Computed values

- VNiB (space group Cmcm): r²SCAN bulk modulus 262 GPa
- Na2SO3 (space group P-3): r²SCAN high-frequency dielectric constant ε_∞ 2.44, ionic dielectric constant ε_ion 3.84, refractive index (RI) 1.56, birefringence Δn 0.052, normal-incidence reflectance below the band gap 0.048, α_e 6.04 Å³ per formula unit [observed: refractive index = 1.5 (at 589 nm)]
- cubic PrV2Al20 (space group Fd-3m, cubic): r²SCAN density of states at the Fermi energy 0.36 per eV per atom
- rhombohedral CaAl2ThO6 (space group R32, rhombohedral): HSE06 computed minimum direct band gap 6.66 eV
- BaSrCu2S2F2 (space group P4mm): r²SCAN bulk modulus 70 GPa
- tetragonal Ba4BiSbN (space group I4mm, tetragonal): r²SCAN+rVV10 n(Sb 5s) per atom summed over filled states 1.8, centroid of the occupied Sb 5s PDOS (E_F = 0) -7.58 eV, n(Sb 5p) per atom summed over filled states 4.8, centroid of the occupied Sb 5p PDOS (E_F = 0) -0.72 eV, n(N 2p) per atom summed over filled states 4.5, centroid of the occupied N 2p PDOS (E_F = 0) -1.50 eV
- rhombohedral CsPbF3 (space group R3c, rhombohedral): HSE06 computed electronic band gap 4.77 eV
- MgAg3Al2 (space group P63/mmc): r²SCAN electric field gradient V_zz at Mg -0.46 ×10²¹ V/m², η_Q(Mg) 0.00, Mg quadrupolar coupling magnitude 2.21 MHz, frequency of the uppermost Mg NQR line 0.663 MHz, electric field gradient V_zz at Al 1.85 ×10²¹ V/m², η_Q(Al) 0.00
- (102) monoclinic Y2BiO5 surface (space group P2_1/c, monoclinic), terminated by 4 O (out of 10 O), with YBi beneath: r²SCAN electron work function 5.85 eV
- tetragonal NaSn (space group I4_1/acd, tetragonal): r²SCAN in-plane (ab) hole effective mass 0.30 m_0, c-axis hole effective mass 0.20 m_0
- hexagonal EuPdIn (space group P-62m, hexagonal): r²SCAN ω_p 2.11 eV, rms band velocity at the Fermi level 2.35 ×10⁵ m/s, interconnect figure of merit ρλ 30.2 ×10⁻¹⁶ Ω m², smallest principal plasma frequency 2.00 eV, largest principal plasma frequency 2.30 eV, ρ_0λ along the best axis 25.9 ×10⁻¹⁶ Ω m²
- PdAg (space group P-6m2): r²SCAN unscreened Drude plasma energy 6.41 eV, unscreened plasma energy (minimum over polarisation directions) 6.02 eV, lowest bulk plasmon energy 6.98 eV, −ε′/ε″ (633 nm) 0.38, solar absorptance at zero transmittance 36 %, VLT (10 nm film) 30 %
- Sc2FeSi2 (space group C2/m), (010) surface, 3.9 Å film: PBEsol+DMFT max. long-lived d moment (PM state) 0.512 μB, largest unscreened (instantaneous) d-shell local moment 1.810 μB, quasiparticle mass enhancement factor m*/m_b 1.250
- triclinic Rb2NpCl8 (space group P-1, triclinic): r²SCAN+rVV10 effective mass m_n* for electrons 3° away from [10−1] 7.2 m_0, conduction-band effective mass 5° off the ac-plane normal 18 m_0
- monoclinic K2PbCl4F2 (space group C2/m, monoclinic): r²SCAN+rVV10 n(K 3p) per atom summed over filled states 6.0, VBM-referenced center of mass of the occupied K 3p partial DOS -11.10 eV, n(Pb 6s) per atom summed over filled states 1.1, VBM-referenced center of mass of the occupied Pb 6s partial DOS -7.19 eV, n(Pb 6p) per atom summed over filled states 1.0, VBM-referenced center of mass of the occupied Pb 6p partial DOS -3.03 eV
- monoclinic Zn2P2S6 (space group C2/m, monoclinic): SCAN E_f -0.51 eV per atom